First-principles data

Q: What does r2SCAN+rVV10 give for rutile germanium oxide [P42/mnm, #136]?
A: The cell volume V (6 atoms) is 55.50 Å³.

Task: estimate the r2SCAN+D3(BJ)-ATM result for AlInTe2S [Cm, #8].
Answer: cell volume V 584.6 Å³ and number of formula units Z 4

Task: estimate the HSE06 result for Sn2CuAuPt4 [Amm2, #38].
Answer: cell volume V (Z = 2) 261.8 Å³ and volume per atom 16.36 Å³

Task: estimate the PBEsol result for AlNi4La [Cmmm, #65].
Answer: cell volume V 172.1 Å³ and number of atoms in the cell 12

Q: What does r2SCAN give for AuBa2N [R3m, #160]?
A: The cell volume V (hexagonal axes) is 337.5 Å³ and the number of formula units Z is 3.

Q: What does SOGGA give for AlIn3P2As2 [Pmm2, #25]?
A: The cell volume V is 200.8 Å³, the number of formula units Z is 1 and the volume per atom is 25.10 Å³.

Q: What does MS1 give for In3LaMg4 [P4/mmm, #123]?
A: The cell volume V is 210.0 Å³ and the number of atoms in the cell is 8.

Q: What does r2SCAN+rVV10 give for Hf2S5 [C2/m, #12]?
A: The cell volume V is 628.0 Å³ and the number of formula units Z is 4.